Calculated properties

With r2SCAN+SOC, we obtain for LaAsS in Pnma (remark: The undoped crystal's own electrons and holes change the coefficient by 10 μV/K or more up to 10¹⁸ per cm³ at 300 K, up to 10¹⁹ at 600 K and up to 10²⁰ at 900 K, and the second set's often at heavier doping and lower temperature too. Those values, of which some even have their sign reversed, hang on the gap, and on giving electrons and holes the same relaxation time. r2SCAN usually makes a gap too narrow. HSE06 gives these bands a gap of 0.10 eV) an intrinsic a-axis conductivity per unit relaxation time (σa/τ) at room temperature of 0.017 ×10¹⁸ per Ω m s, an intrinsic a-axis conductivity per unit relaxation time (σa/τ) at T = 600 K of 0.083 ×10¹⁸ per Ω m s, an intrinsic a-axis conductivity per unit relaxation time (σa/τ) at T = 900 K of 0.21 ×10¹⁸ per Ω m s, an undoped electrical conductivity over relaxation time along the b axis at room temperature of 2.8 ×10¹⁸ per Ω m s, an undoped electrical conductivity over relaxation time along the b axis at 600 K of 12 ×10¹⁸ per Ω m s and an undoped electrical conductivity over relaxation time along the b axis at 900 K of 23 ×10¹⁸ per Ω m s. Calculations on Y2ZnSi3 in Imm2 with r2SCAN meta-GGA yield a dNN(Si–Si) of 2.30 Å, a Zn–Si nearest-neighbor distance of 2.32 Å and an Y–Si nearest-neighbor distance of 3.02 Å. Calculations on Heusler TiFe2Sn in Fm-3m ([001], [110] shear strain component = +5.4%) with PBEsol+SOC yield a calculated band-gap energy of 0.00 eV. Calculations on TmMoO4 in C2/c with HSE06 hybrid DFT (remark: 4f levels left out) yield a calculated direct gap Eg^dir of 1.57 eV. With r2SCAN meta-GGA, we obtain for GdO(OH) in P21/m an electron effective mass along b of 0.52 m_e, an electron m* at 11° relative to the a axis of 0.69 m_e and an electron effective mass at 11° from c* of 0.79 m_e. Calculations on a film of CsF (100) on As2Se3 (010) with r2SCAN+rVV10 yield a W_sep of 0.26 J m⁻², a smallest cross-interface atomic separation of 3.15 Å and a dipole potential step across the interface of -0.48 eV. With r2SCAN+rVV10, we obtain for BaZnCl4 in Pbcn (calculated at 300 K) a third-order force as a percentage of the second-order force for classical thermal displacements of 25, a percentage contribution of four-phonon processes to the scattering of heat-carrying phonons of 21 and a coherences' conductivity κC as a percentage of total lattice thermal conductivity of 31. With r2SCAN meta-GGA, we obtain for Ti8Pt3Ag in P4/mmm an avg. Bader charge (Ti) of 0.85 e, an avg. Bader charge (Pt) of -1.77 e and an avg. Bader charge (Ag) of -1.12 e. Calculations on SbAsP2 in Cm with r2SCAN+rVV10 yield an elastic stiffness constant C46 of -8.5 GPa. With AMSET without the carriers' screening of phonons (r2SCAN's bands fitted to HSE06's, with spin-orbit coupling), we obtain for chalcopyrite AgInS2 in I-42d a μp at 600 K from AMSET of 9 cm² V⁻¹ s⁻¹, a peak thermoelectric power factor (PF) for holes calculated with AMSET at 600 K of 10.9 μW/(cm K²), an AMSET thermopower at 600 K for 10¹⁹ cm⁻³ hole doping of 441 uV/K, a ZT_max (p-type, T = 600 K, κph assumed) of 0.43, a hole drift mobility along the second-best axis at T = 600 K from AMSET of 8 cm² V⁻¹ s⁻¹ and a Fröhlich scattering rate for holes in the pristine material at 600 K of 170.3 per ps. With r2SCAN meta-GGA, we obtain for CaY2Au6 in P6/mmm a plasma energy ħω_p of 4.84 eV, an rms band velocity at the Fermi level of 6.11 ×10⁵ m/s, a ρλ of 13.8 ×10⁻¹⁶ Ω m², a lowest Drude plasma frequency of 3.70 eV, a maximum plasma frequency of 5.31 eV and a product of bulk resistivity and mean free path (ρ0λ) along the optimal axis of 11.8 ×10⁻¹⁶ Ω m². With r2SCAN meta-GGA, we obtain for Rh2MgIn in P4/mmm a ΔEf of -0.56 eV/atom. With HSE06 hybrid DFT, we obtain for Ga2VO4 in Imma a calculated direct gap Eg^dir of 0.75 eV. With r2SCAN+rVV10, we obtain for a film of cubic GeTe (100) on TiS2 (0001) a smallest cross-interface atomic separation of 2.50 Å. Calculations on non-crystalline Si0.62Sr0.32Al0.06O1.65 with r2SCAN+rVV10 (remark: a learned potential made the glass) yield a ⟨Z*⟩ of Al of 2.65 e, a ⟨Z*⟩ of O of -1.72 e, a ⟨Z*⟩ of Si of 3.06 e and a ⟨Z*⟩ of Sr of 2.42 e. Calculations on amorphous Ge17Se55S28 with r2SCAN+rVV10 (remark: a learned potential made the glass; its conductivities tend to be high) yield a minimum thermal conductivity at room temperature (Cahill-Pohl model) of 0.24 W/m·K, a Cahill-Pohl minimum thermal conductivity at high temperature of 0.25 W/m·K, a longitudinal acoustic (LA) sound velocity vLA of 2.08 km/s and a shear wave velocity of 1.09 km/s. Calculations on Ba3PbO4 in C2/m with r2SCAN meta-GGA yield an average QTAIM atomic volume of Ba of 24.8 Å^3, an average QTAIM atomic volume of Pb of 25.6 Å^3 and an average QTAIM atomic volume of O of 16.7 Å^3. With r2SCAN meta-GGA, we obtain for ScGa2 in I41/amd a plasma energy ħω_p of 3.63 eV, an rms band velocity at the Fermi level of 4.10 ×10⁵ m/s, a ρλ of 17.0 ×10⁻¹⁶ Ω m², a lowest Drude plasma frequency of 2.79 eV, a maximum plasma frequency of 3.99 eV and a product of bulk resistivity and mean free path (ρ0λ) along the optimal axis of 14.2 ×10⁻¹⁶ Ω m². With r2SCAN+rVV10, we obtain for CGeSi4 in Cm a calculated band-gap energy of 0.00 eV. Calculations on WNi2Rh in Pnma with r2SCAN meta-GGA yield an average QTAIM atomic volume of W of 13.3 Å^3, an average QTAIM atomic volume of Ni of 10.8 Å^3 and an average QTAIM atomic volume of Rh of 14.9 Å^3. With r2SCAN meta-GGA, we obtain for ordered ZnSe0.25S0.75 in R3m (remark: without LO-TO splitting) a highest-frequency Γ mode without LO–TO splitting of 337 1/cm. Calculations on the InP (110)/AgAlO2 (10-10) heterointerface with r2SCAN+rVV10 with HSE06 band edges yield a band offset VBM(film) − VBM(substrate) of 1.38 eV and a band offset CBM(film) − CBM(substrate) of -0.113 eV. With r2SCAN meta-GGA, we obtain for NpCo2 in R3m an interband contribution to ε2 at 3 eV of 26 and an interband contribution to ε2 at 5 eV of 11. With r2SCAN meta-GGA, we obtain for ZrRuIrIn in F-43m an avg. Bader charge (Zr) of 1.72 e, an avg. Bader charge (Ru) of -0.79 e, an avg. Bader charge (Ir) of -1.49 e and an avg. Bader charge (In) of 0.56 e.